First-principles data

* Cu2GeO4 in C2/m: r2SCAN meta-GGA density ρ 5.88 g/cm^3, crystal binding energy relative to isolated atoms 4.39 eV per atom
* CsKTe3 (cesium potassium telluride) in Cmc21: r2SCAN+rVV10 density ρ 4.46 g/cm^3, decomposition energy ΔEd (compound minus competing phases) 29 meV/atom, crystal binding energy relative to isolated atoms 2.70 eV per atom
* LiHg2ScO4 (lithium mercury scandium oxide) in C2/m: r2SCAN meta-GGA density ρ 7.99 g/cm^3, decomposition energy ΔEd (compound minus competing phases) 58 meV/atom, crystal binding energy relative to isolated atoms 4.00 eV per atom
* Hf2PbB (hafnium lead boride) in P63/mmc: r2SCAN meta-GGA density ρ 12.43 g/cm^3, decomposition energy ΔEd (compound minus competing phases) -35 meV/atom, crystal binding energy relative to isolated atoms 6.00 eV per atom, electronic DOS g(EF) 0.25 per eV per atom
* CsAuBrCl2 in I4/mmm: r2SCAN+rVV10 density ρ 5.20 g/cm^3, decomposition energy ΔEd (compound minus competing phases) 15 meV/atom, crystal binding energy relative to isolated atoms 2.95 eV per atom
* beta-ZrI2: r2SCAN+rVV10 density ρ 5.94 g/cm^3, decomposition energy ΔEd (compound minus competing phases) -57 meV/atom, crystal binding energy relative to isolated atoms 4.01 eV per atom
* tetragonal MgMn2O4: r2SCAN+U density ρ 4.30 g/cm^3, decomposition energy ΔEd (compound minus competing phases) -5 meV/atom
* KNa2CuO2 (potassium sodium copper oxide) in I4mm: r2SCAN meta-GGA density ρ 2.98 g/cm^3, crystal binding energy relative to isolated atoms 3.33 eV per atom
* LaRh6GaGe3 (lanthanum rhodium gallium germanide) in P-6m2: r2SCAN meta-GGA density ρ 10.00 g/cm^3, decomposition energy ΔEd (compound minus competing phases) 14 meV/atom, crystal binding energy relative to isolated atoms 5.39 eV per atom, electronic DOS g(EF) 0.41 per eV per atom
* CdThSe3 in Cmcm: r2SCAN+rVV10 density ρ 7.57 g/cm^3, decomposition energy ΔEd (compound minus competing phases) 24 meV/atom, crystal binding energy relative to isolated atoms 4.65 eV per atom
* CuMgVO4 (copper magnesium vanadium oxide) in Cmcm: r2SCAN meta-GGA density ρ 4.39 g/cm^3, decomposition energy ΔEd (compound minus competing phases) 17 meV/atom, crystal binding energy relative to isolated atoms 5.37 eV per atom
* Bi in P63/mmc: GGA-PBEsol density ρ 11.57 g/cm^3, ⟨dNN⟩ 3.468 Å, a-axis lattice constant 3.468 Å, cell parameter along the c axis 5.758 Å, smallest separation between any bismuth atom and another atom 3.468 Å [measured: Bi (rhombohedral, R-3m): density 9.807 g/cm³ (299 K)]
* Hg2InSe3I in P1: r2SCAN+rVV10 density ρ 6.80 g/cm^3, decomposition energy ΔEd (compound minus competing phases) 38 meV/atom, crystal binding energy relative to isolated atoms 2.37 eV per atom
* Eu2H3Br in P-3m1: r2SCAN meta-GGA density ρ 6.36 g/cm^3, decomposition energy ΔEd (compound minus competing phases) -2 meV/atom, crystal binding energy relative to isolated atoms 3.24 eV per atom
* tetragonal YOCl in P4/nmm: vdW-DF3-opt2 density ρ 4.66 g/cm^3, decomposition energy ΔEd (compound minus competing phases) -111 meV/atom
* Ir3TeIBr6 in R3m: r2SCAN+rVV10 density ρ 7.23 g/cm^3, decomposition energy ΔEd (compound minus competing phases) 34 meV/atom, crystal binding energy relative to isolated atoms 3.56 eV per atom
* intermetallic La3Pt4 in R-3: r2SCAN meta-GGA density ρ 12.17 g/cm^3, decomposition energy ΔEd (compound minus competing phases) -3 meV/atom, crystal binding energy relative to isolated atoms 6.16 eV per atom, electronic DOS g(EF) 0.46 per eV per atom
* MgNi2Sn in Fm-3m: r2SCAN meta-GGA density ρ 7.58 g/cm^3, crystal binding energy relative to isolated atoms 3.80 eV per atom, electronic DOS g(EF) 0.48 per eV per atom
* LaBi2NiReO9 in P21: r2SCAN+U density ρ 8.21 g/cm^3, decomposition energy ΔEd (compound minus competing phases) 22 meV/atom
* ScFe2Si2 (scandium iron silicide) in Pbcm: GGA-PBE density ρ 5.37 g/cm^3, decomposition energy ΔEd (compound minus competing phases) -69 meV/atom, crystal binding energy relative to isolated atoms 5.31 eV per atom
* MnSbO4 in I41md: DFT-LDA density ρ 6.49 g/cm^3, electronic DOS g(EF) 0.31 per eV per atom
* BaAgP (barium silver phosphide) in P63/mmc: r2SCAN+rVV10 density ρ 5.95 g/cm^3, decomposition energy ΔEd (compound minus competing phases) -62 meV/atom, crystal binding energy relative to isolated atoms 3.87 eV per atom
* Sc(ClO2)3 in R32: r2SCAN meta-GGA density ρ 1.86 g/cm^3, decomposition energy ΔEd (compound minus competing phases) 327 meV/atom, crystal binding energy relative to isolated atoms 3.19 eV per atom
* Ba3Cr2O8 (barium chromium oxide) in C2: r2SCAN meta-GGA density ρ 5.24 g/cm^3, decomposition energy ΔEd (compound minus competing phases) -37 meV/atom, crystal binding energy relative to isolated atoms 5.48 eV per atom [measured: Ba3Cr2O8 (hexagonal, R-3m): density 5.25 g/cm³ (298 K)]
* IBr2Cl in P21/m: rev-vdW-DF2 density ρ 4.12 g/cm^3, decomposition energy ΔEd (compound minus competing phases) 19 meV/atom
* LiMnFeO3 (lithium manganese iron oxide) in C2221: r2SCAN+U density ρ 3.90 g/cm^3, decomposition energy ΔEd (compound minus competing phases) 20 meV/atom
* Ba(ClO3)2·H2O in C2/c: r2SCAN meta-GGA density ρ 3.25 g/cm^3, decomposition energy ΔEd (compound minus competing phases) 97 meV/atom, crystal binding energy relative to isolated atoms 3.35 eV per atom [measured: density 3.179 g/cm³]
* FrCsTe in P-62m: r2SCAN+rVV10 density ρ 5.05 g/cm^3, decomposition energy ΔEd (compound minus competing phases) 29 meV/atom
* LiAg in P-6m2: GGA-PBEsol density ρ 6.045 g/cm^3, ⟨dNN⟩ 2.760 Å, a-axis lattice constant 2.874 Å, cell parameter along the c axis 4.410 Å, mean distance between the silver site and the 12 closest atoms 2.817 Å [measured: LiAg (CsCl type, Pm-3m): density 5.99 g/cm³]
* Tl2ZrS3 (thallium zirconium sulfide) in P21/m: GGA-PBE density ρ 6.14 g/cm^3, decomposition energy ΔEd (compound minus competing phases) -16 meV/atom, crystal binding energy relative to isolated atoms 4.24 eV per atom
* EuTiNb2N4 (europium titanium niobium nitride) in P-3m1: r2SCAN meta-GGA density ρ 8.09 g/cm^3, decomposition energy ΔEd (compound minus competing phases) 29 meV/atom, crystal binding energy relative to isolated atoms 6.33 eV per atom, electronic DOS g(EF) 0.24 per eV per atom
* Cs2SrCaH6 in Fm-3m: r2SCAN meta-GGA density ρ 3.14 g/cm^3, decomposition energy ΔEd (compound minus competing phases) 16 meV/atom, crystal binding energy relative to isolated atoms 2.42 eV per atom